Computed values

r2SCANh run on Nd2Ir2O7 (space group Fd-3m, no. 227) finished: cell volume V (Z = 8) = 1117 Å³
r²SCAN run on Li3MnSb2 (space group I-42d) finished: cell volume V (24 atoms) = 539.5 Å³